antiperovskite SnSr3O(211) (Pm-3m) by DFT-r2SCAN → surface energy 0.8 J/m²